When LaRh2Ga9 (space group P6/mmm) is calculated with DFT-r2SCAN, the J_s is 0.006 T and the spin polarisation P(E_F) is 6 %.
When BaAcPuO6 (space group P-31c) is calculated with DFT-r2SCAN, the J_s is 0.070 T.
When ZrFe4Au (space group F-43m) is calculated with DFT-r2SCAN, the J_s is 1.26 T and the spin polarisation P(E_F) is 7 %.
We ran r2SCAN+rVV10 on CaEuBr4 (space group P2/m) and found that its J_s is 0.40 T.